According to r²SCAN+rVV10, RbKZn2BiAs in P3m1 has a N(E$_{F}$) of 0.046 per eV per atom.
According to DFT-r2SCAN, Pd$_{5}$Ba$_{2}$Ge$_{4}$ in Fmmm has a N(E$_{F}$) of 0.48 per eV per atom.
At the DFT-r2SCAN level, Mg4SnBi in C2/c shows a N(E$_{F}$) of 0.30 per eV per atom.
According to DFT-r2SCAN, Au$_{4}$LaCa$_{2}$Sr in R$\bar{3}$m has a N(E$_{F}$) of 0.57 per eV per atom.
At the DFT-r2SCAN level, ZnPd$_{4}$La$_{2}$Ge$_{3}$ in P$\bar{4}$m2 shows a N(E$_{F}$) of 0.52 per eV per atom.
At the DFT-r2SCAN level, SnIrEr in P$\bar{6}$2m shows a N(E$_{F}$) of 0.60 per eV per atom.
At the r²SCAN+rVV10 level, Pt$_{2}$Ba$_{6}$HI$_{3}$ in C2/m shows a N(E$_{F}$) of 0.71 per eV per atom.
According to DFT-r2SCAN, AgPd$_{2}$Mo in P4/mmm has a N(E$_{F}$) of 0.55 per eV per atom.